DFT results

the V-Pb compound VPb$_{2}$ in P6$_{2}$22 was studied in HSE06 hybrid DFT (remark: not the ground state), where its total spin moment equals 3.38 μB/formula unit.

scandium tungsten oxide (Sc$_{3}$WO$_{6}$) in P-1 was studied in HSE06 hybrid DFT, where its total spin moment equals 0.00 μB/formula unit.